Computed values

crystal	symmetry	case	theory	remark	result
triclinic C20H16	P-1, triclinic	under 1.5 GPa	rVV10	doubtful: the cell isn't fully relaxed	reciprocal of the direction-averaged inverse hole effective mass 2.660 m₀
MgNiGe3	Cmmm	-	DFT-r2SCAN	-	CIELAB lightness 78; CIE a* 2; CIE 1976 b* coordinate 0.00; C* (CIELAB color) 2
rhombohedral NaVO2	R-3m, rhombohedral	-	r2SCAN+U	-	D_calc 4.21 g/cm3; decomposition energy ΔEd (compound minus competing phases) -51 meV/atom
orthorhombic Rb5NdO4	Pmmn, orthorhombic	-	r2SCAN+rVV10	-	electron density-of-states effective mass 0.46 m₀; CB effective density of states at 300 K 7.9e+18 per cm³; energy difference between the first and second conduction bands 1.50 eV; hole effective mass mh* 3.7 m₀; DOS effective mass m*_DOS (holes) 3.5 m₀; effective valence band density of states (300 K) 1.6e+20 per cm³
Mg2AuNi	P4/mmm	-	PET-OMat-S (machine-learned potential)	-	shear modulus (VRH average) 26.23 GPa; Young's modulus E in the Hill approximation 71.31 GPa; C11 135.9 GPa; C12 32.02 GPa; C13 83.58 GPa; C33 95.88 GPa
orthorhombic LaO(NO3) (lanthanum oxide nitrate)	Pcca, orthorhombic	-	r2SCAN+rVV10	-	electron effective mass along [001] 5.5 m₀; electron effective mass along [100] 12 m₀
monoclinic Rb2I2BrCl	Cm, monoclinic	1/1 superlattice	DFT-PBEsol	-	shear modulus (VRH average) 3.91 GPa; Young's modulus E in the Hill approximation 10.36 GPa; maximum phonon frequency at Γ (simulation cell) 186.4 cm⁻¹; ν_VRH 0.325; polycrystalline P-wave velocity 2.059 km s⁻¹; transverse elastic wave velocity in the polycrystal 1.049 km s⁻¹
orthorhombic Y4GeO8	Pnma, orthorhombic	O monovacancy, 4c position, (x, y, z) = (0.12, 0.25, 0.78)	r2SCAN with HSE06 band edges	further charges may be stable	zero-phonon line (ZPL) for hole capture at q = +1 3.18 eV; relaxation energy for hole capture in charge state +1 1.16 eV; average vibrational quantum for hole capture by a center of charge +1 50 meV; lower-bound Huang-Rhys factor for capture of a hole by the defect with charge +1 23.0; classical NMP hole-capture barrier (initial charge state +1) 0.88 eV; Eem (radiative h⁺ capture, initial charge +1) 2.02 eV
tetragonal CaPb2Te3	I4/mmm, tetragonal	-	optB88-vdW	-	cell volume per atom 34.3 Å3/atom
phenacite-type lithium orthomolybdate	-	-	DFT-r2SCAN	-	me* in the ab plane 40 m₀; electron effective mass along [001] 34 m₀
Tl2Pu3TeO12	P-1	-	r2SCAN+U	-	O 2p orbital occupancy per atom 4.6; occupied O 2p band centre relative to the VBM -3.00 eV
(11-23)-oriented hexagonal BiHg3Se4I surface	P63mc, hexagonal	-	DFT-r2SCAN	-	surface energy per unit area 0.25 J/m^2
cubic TcTeS	F-43m, cubic	-	DFT-r2SCAN	-	interband ε2 at 0.5 eV 4.3; interband ε2 at 0.75 eV 4.8; interband ε2 at 1 eV 7.8; interband ε2 at 1.25 eV 14; interband ε2 at 1.5 eV 15; interband ε2 at 2 eV 17
MnPd3Pt3	R-3	-	DFT-r2SCAN	-	first-neighbor distance r(Mn–Pt) 2.75 Å; first-neighbor distance r(Pd–Pt) 2.75 Å; shortest Pt–Pt bond length 2.75 Å
C36H38N4O2	C2	-	r2SCAN+rVV10	-	energy above the convex hull 158 meV/atom; cohesive energy per atom 4.98 eV/atom; D_calc 1.30 g/cm3
orthorhombic CsAu2AsS4	I222, orthorhombic	-	r2SCAN+rVV10 shifted to the HSE06 gap	-	calculated absorption onset relative to the band gap 0.44 eV; photon energy hν at the 10 per micron onset of direct absorption 2.97 eV; direct optical absorption coefficient α at λ = 589 nm 0.00 per μm; η_max of an ideal 0.5 μm thick solar cell (direct transitions only) 10.4 %
orthorhombic CuScHfS4	Imma, orthorhombic	H interstitial	DFT-HSE06	-	E(0/+) - E_VBM 0.90 eV; E_CBM - E(0/+) 0.00 eV
cubic Mg3CdTe4	P-43m, cubic	-	DFT-r2SCAN	-	electronic contribution to the dielectric constant from r2SCAN 5.49
luzonite-type InGa3N4	-	-	DFT-r2SCAN	-	cell volume per atom 12.3 Å3/atom
monoclinic NiRuAs6	C2/m, monoclinic	-	DFT-r2SCAN	-	ρλ product along the least favorable axis 538 ×10⁻¹⁶ Ω m²
triclinic Bi6Zn3Fe4O24	P-1, triclinic	-	r2SCAN+U shifted to the HSE06 gap	-	principal index of refraction at λ = 589 nm with vibration direction 40° from c 2.86; n(589 nm) at 36° from the b axis 2.93; 589 nm refractive index along an indicatrix axis inclined at 46° to a 3.08
trigonal Mg2IrGa6	P-3m1, trigonal	-	DFT-r2SCAN	-	spectral extent of optical hyperbolicity 0.00 eV; average imaginary part of the interband relative permittivity (800–2500 nm) 48
hexagonal ScIr3B2	P6/mmm, hexagonal	-	DFT-r2SCAN	-	incompressibility 273 GPa
tetragonal Rh5Cd2SiB2	P4/mbm, tetragonal	-	DFT (LDA)	-	net magnetization 0.00 μB/atom